Computed values

| crystal | space group | system | method | remark | result |
|---|---|---|---|---|---|
| RbPBr6 | C2/m, No. 12 | under biaxial strain of -1.5% in the (001) plane | r²SCAN+D3(BJ) | - | theoretical smallest direct gap 0.936 eV |
| Mo0.375In0.625N | P63mc, No. 186 | configurationally random alloy | r2SCAN meta-GGA | The cell didn't keep the structure that is given, since its atoms moved up to 1.7 Å from their sites and it was strained by 5%, so its values are those of a distorted form | mean lengths of the given structures bonds (In–N) 2.32 Å; mean lengths of the given structures bonds (Mo–N) 2.03 Å |
| Zr6CrSn2 | P-62m, No. 189 | - | r2SCAN meta-GGA | - | mean spins with what they induce (Cr) 2.28 μB |
| Hf2CP | R-3m, No. 166 | - | r2SCAN meta-GGA | - | wavelength (dip in reflectance) 480 nm; reflectance (dip in reflectance) 37 % |
| AgHg2BTe4 | I-4, No. 82 | - | r2SCAN meta-GGA | - | density 7.211 g/cm³; mean distance to the nearest neighbour 2.499 Å; lattice constant a 6.239 Å; lattice constant c 12.19 Å; mean distance from the Te site to its first shell of neighbours 2.298 Å |
| Sr2CuZn4Ga3 | P-4m2 | - | r2SCAN meta-GGA | - | volume 19.8 Å³/atom |
| Cs3Sb3O8 | P-3m1 | - | r2SCAN meta-GGA | - | volume 20.7 Å³/atom |
| Sb2SO6 | C2/c | - | RS-DDH | - | theoretical smallest direct gap 5.309 eV |